Within r2SCAN, SrZnIn intermetallic [No. 12] is found to have a L* (CIELAB colour) of 82, a color coordinate a* of 0.00, a color parameter b* of 7 and a CIE 1976 a,b chroma of 7. Within HSE06, the point defect Pb_Al in scandium aluminum nitride (Sc6Al2N) [No. 225] (1 in every 8 substituted) (remark: doubtful: it includes the strain energy of another functional's geometry) is found to have an energy of substitution of -0.14 eV. C10H13ClN4O3 [No. 2] was studied in r2SCAN+rVV10, where its electron DOS effective mass equals 5.3 mₑ, its effective conduction band density of states (300 K) equals 3e+20 per cm³, its CB1–CB2 separation equals 0.02 eV, its valence-band hole effective mass equals 12 mₑ, its mh* (DOS) equals 9.3 mₑ and its NV (300 K) equals 7.1e+20 per cm³. Within r2SCAN with HSE06 band edges, the point defect Vac_O in bismuth magnesium vanadium oxide (BiMgVO5) [No. 14] (on the 4e position, fractional coordinates 0.24, 0.03, 0.98) (remark: further charges may be stable) is found to have a ZPL energy for hole capture by the 0 charge state of 2.60 eV, a Franck-Condon shift dFC for capture of a hole by a center of charge 0 of 1.01 eV, an average vibrational quantum for hole capture by a center of charge 0 of 44 meV, a S (Huang–Rhys, lower bound) for h⁺ capture at q = 0 of 22.7, a classical hole capture barrier from the configuration coordinate diagram (initial charge 0) of 0.63 eV and a vertical emission energy for radiative hole capture by the 0 state of 1.60 eV. VB2O4 [No. 15] was studied in r2SCAN, where its maximum atomic magnetic moment μ_max equals 2.06 μB, its magnetic polarization J equals 0.00 T and its magnetic energy difference ΔE = E_other − EFM (lowest-energy other order) equals -334 meV per magnetic atom. C49 hafnium disilicide was studied in r2SCAN, where its average frequency weighted by the Hf partial VDOS equals 138 cm⁻¹ and its average frequency weighted by the Si partial VDOS equals 301 cm⁻¹. FeNb4C2S4 [P2/m] was studied in r2SCAN, where its log-log slope of magnetic moment versus volume equals 0.15 and its K equals 124 GPa. Within WC, the (100) surface of lead titanium oxide (PbTi2O5) [No. 59] (7.4 Å thick film) (remark: doubtful: it includes the strain energy of another functional's geometry) is found to have an E_surf of 0.78 J m-2.